DFT results

With r2SCAN+rVV10, we obtain for KCuFe2Se4 (space group P2) a conventional cell volume of 206.1 Å³ and a number of atoms in the cell of 8.
Calculations on Ru2AlO4 (space group Fd-3m) with PET-OMat-S (machine-learned potential) yield a conventional cell volume of 601.6 Å³ and a number of formula units Z of 8.
Calculations on C9H12N2O3 (space group P-1) with r2SCAN+rVV10 yield a conventional cell volume (Z = 2) of 461.2 Å³ and a volume per atom of 8.870 Å³.
Calculations on ZrCo2Sb2 (space group I4/mmm) with DFT-r2SCAN yield a conventional cell volume (Z = 2) of 179.3 Å³.
With DFT-r2SCAN, we obtain for Mo3IrPtB3 (space group R3m) a conventional cell volume (hexagonal axes, 24 atoms) of 301.2 Å³.
Calculations on Sc2Ag3 (space group I4/mmm) with DFT-PBEsol yield a conventional cell volume (Z = 2) of 185.9 Å³.
With HSEsol, we obtain for CuGaCl4 (space group I-4) a conventional cell volume (12 atoms) of 302.3 Å³ and a volume per atom of 25.19 Å³.
With DFT-r2SCAN, we obtain for Hf3ZrO8 (space group P-43m) a conventional cell volume of 130.3 Å³, a number of formula units Z of 1 and a volume per atom of 10.86 Å³.
With MACE-MPA-0 (machine-learned potential), we obtain for YLuNb2O8 (space group C2) a conventional cell volume of 300.1 Å³, a number of atoms in the cell of 24 and a volume per atom of 12.50 Å³.
Calculations on Mn2Al2Si (space group P-3m1) with DFT-HSE06 (remark: doubtful) yield a conventional cell volume (5 atoms) of 78.96 Å³.
With DFT-PBEsol, we obtain for BaSnF6 (space group Fm-3m) a conventional cell volume of 748.4 Å³ and a number of atoms in the cell of 32.
With DFT-HSE06, we obtain for VMnIn (space group I4mm) a conventional cell volume of 86.98 Å³, a number of atoms in the cell of 6 and a volume per atom of 14.50 Å³.